Computed values

formula	symmetry	theory	formation energy [eV/atom]
BaBiCuF7	P2_1/c	r²SCAN	-2.9